Ti2PtNiAl2 in P-6m2 / DFT (PBEsol) / wavenumber of the lowest-lying optical phonon at the Brillouin zone centre (negative if imaginary) 54.21 cm⁻¹
CaAl$_{2}$Si$_{6}$O$_{16}$ in P1 / DFT (r2SCAN) / static dielectric constant κ 4.8
MgCuAl in Cmcm / DFT (PBEsol) / wavenumber of the lowest-lying optical phonon at the Brillouin zone centre (negative if imaginary) 99.86 cm⁻¹ / λ$_{e}$-ph 0.294 / electron mean free path λ (300 K) 16.63 nm
(10$\bar{1}$1)-oriented FeCrO$_{3}$ surface in R$\bar{3}$, terminated by O over Fe / r2SCAN+U / μ$_{loc}$ (topmost Fe atoms) 3.57 μ_B / μ$_{loc}$ (topmost Cr atoms) 2.12 μ_B
Ca$_{3}$PtSi$_{3}$ in C2/m / DFT (r2SCAN) / incompressibility 70 GPa
C$_{10}$H$_{14}$B$_{2}$CdCl$_{4}$N$_{2}$O$_{4}$ in P$\bar{1}$ / r2SCAN+rVV10 / E_above_hull 184 meV per atom / atomisation energy per atom 4.69 eV per atom / density 2.06 g/cm^3
FrVTe$_{2}$ in C2/c / r2SCAN+rVV10 / tellurium electric field gradient (V$_{zz}$) -4.10 ×10²¹ V/m² / EFG asymmetry parameter η at the Te site 0.77
Sc3Si5 in Fdd2 / DFT (r2SCAN) / electronic density of states at the Fermi level N(E$_{F}$) 0.34 per eV per atom
glassy Ta$_{17.2}$Hf$_{7.1}$Nb$_{5.3}$O$_{70.4}$ / DFT (r2SCAN) (remark: a learned potential made the glass) / low-frequency dielectric constant 17.149
Mo4S2Se5Te in P3m1, on the lattice of Ti4S2Se5Te / rVV10 / wavenumber of the lowest-lying optical phonon at the Brillouin zone centre (negative if imaginary) 19.46 cm⁻¹
LaPt$_{6}$Ga$_{4}$ in P$\bar{6}$m2 / DFT (r2SCAN) / σ$_{abs}$/V for a small spherical nanoparticle in water at λ = 400–700 nm 16 μm²/μm³ / σ$_{abs}$/V for a small spherical nanoparticle in water at λ = 700–1350 nm 5.0 μm²/μm³
Na2ScCl5 in Cmcm / hybrid DFT (HSE06) / calculated E$_{gap}$ 5.09 eV
Y$_{3}$Ni$_{3}$Zn$_{8}$ in Immm / DFT (r2SCAN) / interband ε$_{2}$ at 3 eV 9.4 / interband ε$_{2}$ at 5 eV 6.2
Cs$_{2}$Hg$_{3}$S$_{4}$ in Ibam / r2SCAN+rVV10 / E_above_hull 0.0 meV per atom / atomisation energy per atom 2.54 eV per atom / density 6.33 g/cm^3 / formation energy per atom including spin-orbit coupling -0.759 eV per atom
Zr3Ta3N in Fd-3m, (100) surface, ending in 4 Zr over Zr / DFT (r2SCAN) / work function φ 3.55 eV
ZrNi$_{2}$Al$_{3}$ in P6/mmm / DFT (r2SCAN) / ρλ along the worst axis 13.9 ×10⁻¹⁶ Ω m²
LiAcOBr2 in P4/nmm / r2SCAN shifted to the HSE06 gap / long-wavelength index of refraction 1.89 / ε$_{inf}$ 3.59 / refractive index n (λ = 589 nm) 1.93 / Δn (long-wavelength limit) 0.022 / birefringence at a wavelength of 589 nm 0.023 / V-number 39
CeHf$_{7}$O$_{16}$ in P$\bar{1}$ / Boltzmann equation in r2SCAN / ⟨Γ/ω⟩ (phonon BTE, r2SCAN, 300 K) 1.90 %
AgHgF$_{6}$ in P$\bar{1}$, neutral native F interstitial (F$_{\mathrm{i}}$), 32-atom cell, chemical potentials of the pure elements / DFT (r2SCAN) / defect formation enthalpy ΔH$_{f}$ 0.42 eV
Rb$_{2}$Mg$_{3}$S$_{4}$ in Ibam / r2SCAN+rVV10 / energy offset between the first and second valence bands 0.03 eV
ScAu$_{3}$ in Pmmn / WC / wavenumber of the lowest-lying optical phonon at the Brillouin zone centre (negative if imaginary) 62.85 cm⁻¹
MnSc$_{2}$ZrS$_{6}$ in R3, temperature: 300 K / DFT (r2SCAN) / a-axis lattice thermal conductivity of a single 100 nm grain 1.9 W/(m K) / phonon thermal conductivity in the b direction inside one 100 nm grain 1.9 W/(m K) / c-axis κ$_{ph}$ within one 100 nm crystallite 2.2 W/(m K)
Tm6TeO12 in R-3 / DFT (r2SCAN) / CB1–CB2 separation 2.11 eV / effective mass of holes 3.9 mₑ / density of states effective mass of holes 12 mₑ / effective valence band density of states (300 K) 1e+21 cm⁻³
Sr$_{18}$La$_{2}$MgRu$_{9}$O$_{40}$ in C2/m / hybrid DFT (HSE06) / calculated single-spin-channel band gap 1.43 eV
K$_{2}$CaThSe$_{4}$ in P2/m, temperature: 300 K / r2SCAN+rVV10 / κ-weighted median phonon group velocity for transport along the most conductive direction 1.4 km/s / median τ$_{ph}$ (heat carriers, highest-κ direction) 11 ps
InB$_{2}$N$_{3}$ in P3m1 / hybrid DFT (HSE06) / atomic volume 8.7 Å³ per atom
Cr$_{2}$N in P$\bar{3}$1m, neutral N vacancy (VN), 2d (1/3, 2/3, z) with z = 0.5, N-rich chemical potentials / DFT (r2SCAN) / formation energy without structural relaxation 1.78 eV / total magnetic moment change ΔM 1.3 μ_B
NiCO$_{3}$ in R$\bar{3}$c, temperature: 300 / Boltzmann equation in the hybrid HSE06 / average fractional linewidth Γ/ω at T = 300 K from the HSE06 phonon BTE 1.00 % / ratio of coherences' conductivity κ$_{C}$ to total lattice thermal conductivity at 300 K (Boltzmann equation, HSE06) 2.10 %
Cu$_{2}$SnTe$_{3}$ in Imm2 / DFT (PBEsol) (remark: without LO-TO splitting) / highest optical phonon frequency at Γ 184 cm⁻¹
RbMnF4·H2O in C2/c / r2SCAN+U / calculated minimum direct band gap 2.13 eV
Ba$_{2}$SnSbO$_{6}$ in R3m / r2SCAN+rVV10 (remark: only rough, in a semimetal) / ratio of the two largest principal plasma energies (smaller/larger) 0.95
Ac$_{3}$Cu$_{3}$Bi$_{4}$ in I$\bar{4}$3d / DFT (r2SCAN) / incompressibility 62 GPa